First-principles data

| Crystal | Symmetry | Functional | Result |
|---|---|---|---|
| monoclinic Ti4Pt2Zn5 | No. 10 | r2SCAN | volume of the conventional unit cell (Z = 1) 170.6 Å³ |
| tetragonal Al2TeO6 | No. 136 | MACE-MPA-0+D3(BJ) (machine-learned potential) | conventional cell volume 175.8 Å³; number of formula units Z 2 |
| orthorhombic Ga2S2Se | No. 44 | PBE | cell volume 239.8 Å³; number of formula units Z 2 |
| CsCrP2S7 | C2 | SevenNet-l3i5 (machine-learned potential) | cell volume V 608.4 Å³; number of atoms in the cell 22 |
| rhombohedral NaYSe2 | No. 166 | r2SCAN | unit cell volume (hexagonal axes) 306.0 Å³; number of formula units Z 3 |
| Sn2Se3S | R-3m | PBEsol | conventional cell volume (hexagonal axes, 36 atoms) 920.8 Å³ |
| rhombohedral Li2SrZn2Si2 | No. 166 | r2SCAN | unit cell volume (hexagonal axes) 396.3 Å³; number of formula units Z 3; volume per atom 18.87 Å³ |
| orthorhombic KAg(CO3)F | No. 46 | r2SCAN | cell volume V (Z = 4) 405.4 Å³; volume per atom 14.48 Å³ |
| trigonal LiTiTe2 | No. 164 | r2SCAN | volume of the conventional unit cell (Z = 1) 95.64 Å³ |
| LuS2 | P4/nmm | r2SCAN | cell volume 112.2 Å³; number of atoms in the cell 6 |
| BaGa5 | P6/mmm | MACE-MPA-0 (machine-learned potential) | unit cell volume 140.9 Å³; number of atoms in the cell 6 |
| C40 TaSi2 | No. 181 | AM05 | unit cell volume 127.9 Å³; number of formula units Z 3; volume per atom 14.21 Å³ |
| full-Heusler Sr2AuBi | - | r2SCAN | cell volume 505.7 Å³; number of formula units Z 4 |
| monoclinic Hf2Zr2C | No. 12 | PET-OMAD-S (machine-learned potential) | volume of the conventional unit cell 186.7 Å³; number of formula units Z 2 |
| cubic YCu6O8I | No. 225 | r2SCAN | unit-cell volume 789.1 Å³; number of atoms in the cell 64 |
| monoclinic SnPbSi3Ge5 | No. 8 | PET-OMat-S (machine-learned potential) | volume of the unit cell 507.2 Å³; number of formula units Z 2 |
| cubic AlPd3 | No. 221 | rMS-RPBEl | unit cell volume (Z = 1) 57.81 Å³ |
| monoclinic ordered LiAgSe0.5S0.5 | No. 6 | PBEsol | unit cell volume 109.8 Å³; number of atoms in the cell 6 |
| monoclinic Co3CuAl4 | No. 10 | r2SCAN+rVV10 | unit cell volume 94.30 Å³; number of atoms in the cell 8; volume per atom 11.79 Å³ |
| monoclinic Al2Ga2N3As | No. 8 | HISS | conventional cell volume 210.0 Å³; number of atoms in the cell 16; volume per atom 13.12 Å³ |
| monoclinic ScInF6 | No. 13 | r2SCAN | unit cell volume 242.7 Å³; number of formula units Z 2 |
| CoVF8 | C2/c | r2SCAN+U | unit cell volume 1180 Å³; number of atoms in the cell 80 |
| trigonal Ge3C | No. 156 | LDA | volume of the conventional unit cell (Z = 2) 132.7 Å³ |
| tetragonal TaVCo | No. 125 | PBEsol | cell volume V (24 atoms) 329.4 Å³ |